- WN(10-10) (P-6m2) grown on RhTe(10-10) (P6₃/mmc): r2SCAN+rVV10 interface separation energy 0.530 J/m2, shortest nearest-neighbour distance across the interface 3.01 Å, work function difference (film minus the substrate) 0.481 eV
- Nb₄GaC₂As (space group P-6m2): DFT-r2SCAN ΔHf -0.7 eV per atom
- C22H38Cl2O8P2Pt (space group P-1): r2SCAN+rVV10 ΔHf -0.4 eV per atom
- KCoCl3 (space group P63/mmc): r2SCAN+U mean atoms-in-molecules (AIM) basin volume for K 23.0 Å^3, mean atoms-in-molecules (AIM) basin volume for Co 10.3 Å^3, mean atoms-in-molecules (AIM) basin volume for Cl 30.0 Å^3
- La8CoRh2 (space group C2/m): DFT-r2SCAN Drude plasma frequency 2.05 eV, vF,rms 2.39 ×10⁵ m/s, ρ0 × λ 30.3 ×10⁻¹⁶ Ω m², ħω_p,min 1.95 eV, maximum Drude plasma frequency 2.22 eV, product of resistivity and electron mean free path along the most favourable axis 27.0 ×10⁻¹⁶ Ω m²
- Al₂Se₂S (space group Cc): DFT-r2SCAN ΔHf -1.1 eV per atom
- GdInO3 (space group P63cm): DFT-r2SCAN total magnetic moment per atom 0.5 μB/atom
- SnO2, O migration by the vacancy mechanism, rutile, charge +2: DFT-r2SCAN (remark: not checked against measurements) E_mig for a single NN jump of 2.61 Å 1.04 eV
- NiAgAu (space group P4/nmm): DFT-r2SCAN ΔHf 0.0 eV per atom
- Cu₅F₈ (space group C2/m): DFT-HSE06 maximum magnitude of the atomic-sphere moment μ(Cu) 0.79 Bohr magnetons
- β-calcium tetraborate, n-type conduction: HSE06 with spin–orbit coupling thermoelectric power at 900 K and a carrier density of 1e+18 cm⁻³ -726 uV/K, thermoelectric power at 900 K and a carrier density of 1e+19 cm⁻³ -528 uV/K, thermoelectric power at 900 K and a carrier density of 1e+20 cm⁻³ -332 uV/K, thermoelectric power at 900 K and a carrier density of 1e+21 cm⁻³ -152 uV/K
- BaBiGaO₄ (space group P2₁/m): DFT-r2SCAN electron density-of-states effective mass 3.1 m0, CB effective density of states at room temperature 1.4e+20 cm⁻³, gap to the next-higher conduction band 0.00 eV, mh* 10 m0, hole DOS mass mdh 17 m0, effective density of states in the valence band at room temperature 1.8e+21 cm⁻³
- Na₂CdGe₂Se₆ (space group Cc): DFT-HSE06 ΔHf -0.7 eV per atom
- LaMg₂Ni₂ (space group I4/mmm): DFT-r2SCAN (remark: metallic, and in good metals electrons carry most of the heat) Pugh ratio (K/G) 3.46, speed of sound (longitudinal) 4.23 km s⁻¹, shear wave velocity 1.93 km s⁻¹, average sound velocity 2.18 km s⁻¹, Debye temp. 241 K, lower limit of lattice thermal conductivity 0.62 W/m-K
- YSn₂ (space group Cmmm): DFT-r2SCAN Drude plasma frequency 4.48 eV, vF,rms 7.50 ×10⁵ m/s, ρ0 × λ 19.3 ×10⁻¹⁶ Ω m², ħω_p,min 3.96 eV, maximum Drude plasma frequency 4.84 eV, product of resistivity and electron mean free path along the most favourable axis 16.8 ×10⁻¹⁶ Ω m²
- ZrNb₂MoSi₄ (space group R-3m): DFT-r2SCAN atomic volume 17 Å³/atom
- Zr₂BeAs (space group P2₁/m): DFT-r2SCAN absorptive part of the interband relative permittivity at 3 eV 14, absorptive part of the interband relative permittivity at 5 eV 9.4
- TiV₃O₉ (space group Cc): r2SCAN+U calculated band-gap energy 0.3 eV
- CuMg₁₄ZnO₁₆ (space group Pmmm): r2SCAN+U total magnetic moment per atom 0.0 μB/atom
- alpha-distrontium divanadate (space group P-1): DFT-r2SCAN electron effective mass m* 11.00 m0
- NbO(AsO₄) (space group P4/n), As-on-Nb antisite defect (AsNb): r2SCAN with HSE06 band edges (remark: further charges may be stable) charge-state transition level (2+/+) under the CBM 3.82 eV, charge-state transition level (+/0) referenced to the VBM 1.84 eV, charge-state transition level (+/0) under the CBM 3.00 eV, charge-state transition level (0/2-) referenced to the VBM 3.48 eV, charge-state transition level (0/2-) under the CBM 1.35 eV
- Ca₂Al₆O₁₁ (space group Pnnm): PBE0 calculated band-gap energy 6.8 eV
- Ce2(CN2)N2 (space group P-3m1), at 300 K: DFT-r2SCAN ρc_v 2.03 MJ/(m³ K)
- Ba₂RhAg (space group P2₁/m): DFT-r2SCAN closest Rh–Ag contact distance 2.80 Å, closest Ba–Rh contact distance 3.22 Å